First-principles data

the RPA on the volume (on r²SCAN's orbitals) gives LiTcO4 [P21/c] a RPA atomic volume of 13.76 Å³/atom.